First-principles data

Within DFT-HSE06, Ga on Si's site next to P on Si's site in zinc-blende SiGe [F-43m] (an ordered alloy) (remark: Ga_Si–P_Si(0) can rearrange into a lower defect; P_Si(+1) can rearrange into a lower defect) is found to have an association energy for Ga_Si′ + P_Si^{•} ⇌ (Ga_Si-P_Si)^{×} (energy released on pairing) of 0.30 eV. A S–O defect pair (SP–OP) in GaP was studied in DFT-r2SCAN, where its association energy for O_P^{•} + S_P^{•} ⇌ (O_P-S_P)^{••} (energy released on pairing) equals -0.19 eV. As on Ge's site next to Ga on Ge's site in rutile GeO2 [P42/mnm] was studied in DFT-HSE06, where its association energy for As_Ge^{•} + Ga_Ge′ ⇌ (As_Ge-Ga_Ge)^{×} (energy released on pairing) equals 0.48 eV. Within DFT-HSE06, La on Hf's site next to Zr on Hf's site in HfO2 [Pca21] (remark: the host may rearrange around La_Hf–Zr_Hf(+2); the host may rearrange around La_Hf(+2)) is found to have an association energy for La_Hf^{••} + Zr_Hf^{×} ⇌ (La_Hf-Zr_Hf)^{••} (energy released on pairing) of 0.01 eV.